First-principles data

VCrFeAl [F-43m] by DFT-r2SCAN → ΔHf -0.17 eV per atom
Ba3CoO5 [I4/mcm], face: (0 0 1) by a learned potential, on slabs that it relaxed and DFT didn't → weighted surface energy ⟨γ⟩ from the Wulff construction (slabs optimised with an ML potential, not with DFT) 0.89 J m⁻², fractional contribution of the dominant facet family to the Wulff surface area, using MLFF-relaxed rather than DFT-relaxed slabs 44 %, flatness of the equilibrium crystal shape from slabs relaxed with a machine-learning potential rather than DFT 1, equilibrium morphology elongation (slabs optimised with an ML potential, not with DFT) 1.142, Wulff particle sphericity Ψ (surface slabs relaxed by a machine-learning force field, not DFT) 0.95, proportion of the equilibrium habit covered by {001} faces, based on MLP-relaxed slabs without DFT re-relaxation 2 %
Hf4Bi2SbAs [P-3m1] by DFT-r2SCAN → minimum Hf–As interatomic distance 2.67 Å, minimum Hf–Sb interatomic distance 2.83 Å, minimum Hf–Bi interatomic distance 2.99 Å
CaPdIn2 [Cmcm] by DFT-r2SCAN → ħΩ_p 4.9 eV, vF,rms 0.72 ×10⁶ m/s, electron–phonon coupling-weighted log-average phonon energy ħω_log 11 meV, root-mean-square phonon energy ħω_2 weighted by electron–phonon coupling 13 meV, λ⟨ω²⟩ 54 meV², phonon energy ħω where cumulative λ(ω) reaches λ/2 11 meV